formula  symmetry  method  result
Ga3Al3P2Sb4  P3m1  PET-MAD-S 1.6 (machine-learned potential)  unit cell volume (Z = 1) 313.8 Å³
ZnCdS₂  I4̄2d  vdW-DF-cx  volume of the conventional unit cell 360.6 Å³; number of formula units Z 4
tetragonal bismuth oxybromide  P4/nmm  r2SCAN+D3(BJ)-ATM  unit cell volume (6 atoms) 127.1 Å³
TiW₃Zr₂C₆  P4mm  DFT (PBEsol)  conventional cell volume 130.7 Å³; number of atoms in the cell 12